{"compound": "La4Ti3O12", "space_group": "R-3", "system": "neutral O vacancy, site 18f at -0.0 0.44 0.29, O-rich", "method": "r²SCAN", "formation energy E_f [eV]": 6.06}
{"compound": "Ru2InP", "space_group": "Pmmn", "method": "r²SCAN", "elastic constant C44 [GPa]": 72.1, "elastic constant C55 [GPa]": 47.1, "elastic constant C66 [GPa]": 87.0}